Compound	Space group	Method	MLIP-predicted c-axis CTE at room temperature [ppm/K]
BaTc4Sb12	Im-3	a learned potential, quasi-harmonic to first order, on a structure that the potential relaxed and DFT didn't	9.7